Substitutional N on the O site (N(O)) in YScO3 [Ibca, #73] (at (0.12, 0.11, 0.16), Wyckoff 16f) was studied in r2SCAN with HSE06 band edges, where its emission width at 300 K (electron capture at charge 0) equals 0.67 eV.
Within hybrid DFT (HSE06), substitutional Ti on the Mg site (Ti(Mg)) in ordered Mg0.125Zn0.875Se [F-43m, #216] (remark: further charges may be stable) is found to have an emission width at 300 K (hole capture at charge 0) of 0.30 eV.
Within r2SCAN+rVV10 with HSE06 band edges, substitutional P on the Se site (P(Se)) in BaSe2 [C2/c, #15] is found to have an emission width at 300 K (hole capture at charge -1) of 0.38 eV.
Within r2SCAN with HSE06 band edges, substitutional Mg on the La site (Mg(La)) in La2O2Se [P-3m1, #164] (remark: further charges may be stable) is found to have an emission width at 300 K (electron capture at charge 0) of 0.38 eV.
Within r2SCAN with HSE06 band edges, substitutional Li on the Mg site (Li(Mg)) in post-perovskite MgGeO3 (remark: further charges may be stable) is found to have an emission width at 300 K (electron capture at charge 0) of 0.80 eV.
P vacancy in MgSiAsP [Cc] was studied in r2SCAN with HSE06 band edges (remark: further charges may be stable), where its emission width at 300 K (hole capture at charge 0) equals 0.28 eV.
Within r2SCAN+rVV10 with HSE06 band edges, Ge on As's site in Rb2Mg5As4 [Cmcm] (site 8f at 0 0.27 0.1) is found to have an emission width at 300 K (electron capture at charge 0) of 0.29 eV.
Within r2SCAN with HSE06 band edges, substitutional Se on the P site (Se(P)) in Sr3P14 [P21/c, #14] (Wyck. 4e, frac. coords [0.43, 0.55, 0.82]) (remark: further charges may be stable) is found to have an emission width at 300 K (hole capture at charge 0) of 0.43 eV.
Within r2SCAN with HSE06 band edges, substitutional F on the O site (F(O)) in LaSb5O12 [R-3m, #166] (Wyckoff site 18h, x = 0.12, y = 0.88, z = 0.13) is found to have an emission width at 300 K (hole capture at charge -1) of 0.68 eV.
Within r2SCAN with HSE06 band edges, Ge vacancy in K2NiF4-type Ca2GeO4 [I4/mmm] is found to have an emission width at 300 K (electron capture at charge -3) of 0.61 eV.
Within r2SCAN with HSE06 band edges, substitutional Al on the Be site (Al(Be)) in ZnBeSe2 [I-42d, #122] is found to have an emission width at 300 K (hole capture at charge -1) of 0.56 eV.
Substitutional Ti on the Nb site (Ti(Nb)) in ordered LiTa0.25Nb0.75O3 [R3, #146] (crystallographic site 3a located at 0, 0, 0.86) was studied in r2SCAN with HSE06 band edges, where its emission width at 300 K (electron capture at charge 0) equals 0.72 eV.
A Ge-on-Zn antisite defect (Ge(Zn)) in ZnGeAsP [Cc, #9] was studied in r2SCAN with HSE06 band edges (remark: further charges may be stable), where its emission width at 300 K (hole capture at charge +1) equals 0.22 eV.
Within r2SCAN with HSE06 band edges, substitutional K on the Ba site (K(Ba)) in yavapaiite-type BaGe(PO4)2 (remark: further charges may be stable) is found to have an emission width at 300 K (electron capture at charge 0) of 0.82 eV.
An Ag substitutional (Ag(Si)) in Si-I was studied in r2SCAN with HSE06 band edges, where its emission width at 300 K (electron capture at charge +1) equals 0.20 eV.
Within r2SCAN with HSE06 band edges, substitutional F on the O site (F(O)) in langasite-type Ca3Al3NbSi2O14 (Wyckoff 2d, x = 1/3, y = 2/3, z = 0.78) (remark: further charges may be stable) is found to have an emission width at 300 K (hole capture at charge 0) of 0.76 eV.
Within r2SCAN with HSE06 band edges, substitutional Al on the Ti site (Al(Ti)) in bronze-phase TiO2 (lattice site 4i, frac. coords [0.19, 0, 0.78]) (remark: further charges may be stable) is found to have an emission width at 300 K (electron capture at charge 0) of 0.77 eV.
Within r2SCAN with HSE06 band edges, Zn vacancy in brannerite-type ZnV2O6 [C2/m] is found to have an emission width at 300 K (electron capture at charge +3) of 0.73 eV.
Substitutional Mg on the La site (Mg(La)) in Ba4La3F17 [P1, #1] (crystallographic site 1a located at 0.34, 0.21, 0.91) was studied in r2SCAN with HSE06 band edges, where its emission width at 300 K (electron capture at charge 0) equals 1.03 eV.
Within r2SCAN with HSE06 band edges, substitutional N on the O site (N(O)) in α-quartz SiO2 [P3221, #154] is found to have an emission width at 300 K (electron capture at charge 0) of 0.85 eV.
Within r2SCAN with HSE06 band edges, a Ru interstitial (Ru(i)) in B-Ta2O5 (remark: further charges may be stable) is found to have an emission width at 300 K (electron capture at charge +3) of 0.59 eV.
Substitutional Sb on the W site (Sb(W)) in beta-WO3 [Pbcn, #60] was studied in r2SCAN with HSE06 band edges, where its emission width at 300 K (electron capture at charge 0) equals 0.68 eV.
A vacant Sn site (Va(Sn)) in Ba13Sn8Si6As22 [I-42m, #121] was studied in r2SCAN+rVV10 with HSE06 band edges, where its emission width at 300 K (electron capture at charge -1) equals 0.22 eV.
Sb on Ge's site in cristobalite-like GeSe2 [I-42d] was studied in r2SCAN+rVV10 with HSE06 band edges, where its emission width at 300 K (electron capture at charge 0) equals 0.36 eV.